First-principles data

YbBr2 (Pnma); r²SCAN+rVV10; cell volume: 320.8 Å³; number of atoms in the cell: 12; volume per atom: 26.73 Å³
ThK2I2Br4 (C2/m); rVV10; cell volume (18 atoms): 756.2 Å³; volume per atom: 42.01 Å³
C3H9ClSi (P2_1/m); rVV10; cell volume: 298.2 Å³; number of formula units Z: 2; volume per atom: 10.65 Å³
ZrSiO4 (P-6m2); r2SCAN; cell volume: 279.9 Å³; number of atoms in the cell: 12
SrAg2Ga (R-3m); r2SCAN; cell volume (hexagonal axes): 292.9 Å³; number of formula units Z: 3; volume per atom: 24.41 Å³
InAl5AsSb5 (Cm); PBE; cell volume: 719.0 Å³; number of atoms in the cell: 24
CuHfSi (Pnma); PBEsol; cell volume: 177.3 Å³; number of atoms in the cell: 12
B1 SrO; PBEsol; cell volume (Z = 4): 135.3 Å³; volume per atom: 16.92 Å³